First-principles data

Within r2SCAN, LuFe2Si2 (space group I4/mmm) is found to have a volume of the unit cell (10 atoms) of 149.6 Å³.